Computed values

Calculations on BaSr11Al4O16F4 [P422] with r2SCAN yield a conduction-band effective mass of 0.43 m_e.
Calculations on CaNb2O3(PO4)2 [C2/c] with r2SCAN yield a conduction-band effective mass of 1.90 m_e.
With r2SCAN, we obtain for monoclinic Ba₂CuTeO₆ [C2/m, no. 12] a conduction-band effective mass of 7.10 m_e.
With r2SCAN+rVV10, we obtain for monoclinic K₃Ho₂ErSe₆ [C2/m, no. 12] a conduction-band effective mass of 0.51 m_e.
Calculations on Ba2V2O7 [C2/m] with rev-vdW-DF2 (remark: doubtful) yield a conduction-band effective mass of 2.62 m_e.
With r2SCAN, we obtain for Na2WO2F4 [Pbcn] a conduction-band effective mass of 12.00 m_e.
Calculations on InSeI [C2/m] with r2SCAN+D3(BJ) yield a conduction-band effective mass of 0.20 m_e.
Calculations on hexagonal Rb₂NaP [P6₃/mmc, no. 194] with rSCAN yield a conduction-band effective mass of 0.16 m_e.
Calculations on Mg2Zr3TiO10 [Cm] with PBEsol (remark: doubtful) yield a conduction-band effective mass of 4.45 m_e.
With r2SCAN, we obtain for half-Heusler TiCoAs a conduction-band effective mass of 2.40 m_e.
Calculations on orthorhombic ordered Cs₀.₂Rb₀.₈I₀.₄Cl₀.₆ [Immm, no. 71] with PBEsol yield a conduction-band effective mass of 0.38 m_e.
Calculations on monoclinic Li₂RhCl₆ [P2₁/c, no. 14] with r2SCAN yield a conduction-band effective mass of 21.00 m_e.